First-principles data

compound & space group & functional & remark & result \\
\hline
SrBiIn$_{2}$O$_{6}$ & R3, #146 & r2SCAN & - & magnetic moment 0.00 μB per formula unit \\
BPS$_{4}$ & I$\bar{4}$, #82 & r2SCAN & - & net magnetic moment 0.00 μB per formula unit \\
chalcopyrite AgGaSe2 & I-42d & HSE06+D3 & - & total magnetic moment 0.00 μB/formula unit \\
Li$_{2}$FeF$_{4}$ & Fdd2, #43 & r²SCAN+U & - & magnetic moment per formula unit 0.00 μB \\
CaBiFeTiO6 & R3 & r²SCAN+U & - & magnetic moment per formula unit 0.00 μB \\
Ni$_{6}$GaGe$_{2}$Sb & Cmcm, #63 & r2SCAN & - & magnetic moment 0.00 μB/formula unit \\
Ca2PdAl3 & Cm & r2SCAN & - & magnetic moment 0.00 μB per formula unit \\
SrSmO(BO$_{3}$) & P$\bar{6}$m2, #187 & r2SCAN & 4f moments left out & total spin moment 0.00 μB/formula unit \\
V$_{3}$Mn$_{4}$Al & Im$\bar{3}$m, #229 & r²SCAN+rVV10 & - & total magnetic moment 4.0 μB per formula unit \\
Ag16Ga15AsTe8S24 & P1 & r²SCANh & - & total magnetic moment per formula unit 0.00 μ_B \\
delafossite LaCuO$_{2}$ & R$\bar{3}$m, #166 & r²SCAN+U & - & magnetic moment 0.00 μB/formula unit \\
Hf2O(AsO4)2 & C2/m & r2SCAN & - & net magnetic moment 0.00 μB per formula unit \\
SnSi$_{2}$O$_{6}$ & C2/c, #15 & r2SCAN & - & magnetic moment 0.00 μB per formula unit \\
Mg3B2N4 & R-3m & r2SCAN & - & net moment per formula unit 0.00 μB \\
cubic perovskite SrFeO$_{3}$ & Pm$\bar{3}$m, #221 & LDA & - & total spin moment 3.44 μB/formula unit \\
Cu$_{2}$MoO$_{4}$ & P4/nbm, #125 & r²SCAN+U & - & magnetic moment 0.00 μB/formula unit \\
Ni$_{4}$Pt$_{5}$Cu & P4/mmm, #123 & r2SCAN & another spin order may be lower & total magnetic moment per formula unit 5.49 μ_B \\
FeMg6Ge2 & P-62m & optPBE-vdW & another spin order may be lower & total magnetic moment 1.51 μB per formula unit \\
Zr$_{6}$Cu$_{3}$Bi$_{2}$Sb$_{7}$ & P$\bar{4}$m2, #115 & r2SCAN & - & magnetic moment 0.00 μB per formula unit \\
Fe$_{9}$Zn & Cmmm, #65 & r2SCAN & the magnetic order is undecided & total magnetic moment per formula unit 0.00 μB \\
ZnTe & P42/mnm & HSEsol & - & net magnetic moment 0.00 μB per formula unit \\
BiNiO4 & I41md & r²SCAN+U & - & magnetic moment 1.00 μB per formula unit \\
Ti$_{2}$W$_{7}$Fe & P4/mmm, #123 & r2SCAN & the magnetic order is undecided & net magnetic moment 0.45 μB/formula unit \\
NiAuF$_{4}$ & P2/m, #10 & r²SCAN+U & - & magnetic moment 0.00 μB per formula unit \\